Calculated properties

formula; space group; functional; result
U2O3Cl4; C2/m, #12; r²SCAN+rVV10; volume of the conventional unit cell (Z = 2) 469.4 Å³
Cd6Yb; I23, #197; r²SCANh; "volume of the conventional unit cell (168 atoms) 3812 Å³; volume per atom 22.69 Å³"